Simulation summary

[r²SCAN] NbCo2B2 (space group P21/m): Drude plasma frequency = 3.07 eV, vF,rms = 2.85 ×10⁵ m/s, product of resistivity and mean free path = 16.3 ×10⁻¹⁶ Ω m², plasma frequency along the direction where it is lowest = 2.60 eV, maximum plasma energy ħω_p = 3.56 eV, product of bulk resistivity and mean free path (ρ0λ) along the optimal axis = 14.3 ×10⁻¹⁶ Ω m²
[r2SCAN+U+rVV10] Cs3RbMn2Br9 (space group P-3m1): enthalpy of formation = -1.6 eV atom⁻¹